First-principles data

MACE-MPA-0 (machine-learned potential) gives Al3AgNiPtZr3 (space group No. 174) (remark: without LO-TO splitting) a highest-frequency Γ mode without LO–TO splitting of 308 cm-1.
r2SCAN+rVV10 with HSE06 band edges gives a Sb-for-Se substitution in Na3SiSe4 (space group No. 14) (crystallographic site 4e, x/a = 0.48, y/b = 0.15, z/c = 0.22) a FWHM at 300 K of the luminescence from hole capture by a centre of charge -1 of 0.39 eV.
r2SCAN gives the (110) surface of Ta2FeB2 (space group P4/mbm) (ending in Ta over 2 Fe) a work function φ of 4.44 eV.
r2SCAN gives WSi (space group No. 129) an energy below which phonons contribute half of the electrical resistivity at 77 K of 19 meV.
r2SCAN with HSE06 band edges gives a N-for-O substitution in Al5Bi3O12 (space group No. 230) (in the growth environment that most promotes this defect) (remark: further charges may be stable) a midgap formation energy of 2.64 eV.
r2SCAN predicts that Fe4Ge3As (space group No. 6) has a rigidity modulus of 70 GPa and an elastic modulus (E) of 177 GPa.
r2SCAN gives Ni3Ti2Zr3 (space group No. 193) a ΔH_f of -0.33 eV atom⁻¹.
r2SCAN+rVV10 gives Ba3AsCl3 (space group No. 221) an energy above hull (E_hull) of 66 meV/atom, a cohesive energy of 4.35 eV atom⁻¹ and a density of 3.73 g/cc.